compound, space group, functional, γ (with SOC) [mJ/(mol K²)]
LiPb3, Pm-3m, "PBEsol with the coupling to phonons, with spin-orbit coupling", 11.71